First-principles data

KMg4P3 (P4/mmm, no. 123)
functional: LDA
volume of the conventional unit cell (8 atoms): 177.9 Å³

Al2Ga2GeSb2Te (C2, no. 5)
functional: r²SCAN
unit-cell volume (Z = 2): 447.3 Å³

CaLa3S4 (Pm-3m)
functional: r²SCAN+rVV10
unit cell volume (Z = 1): 198.2 Å³

LiCo2F6 (P1)
functional: r²SCAN+U
volume of the unit cell: 101.9 Å³
number of formula units Z: 1
volume per atom: 11.32 Å³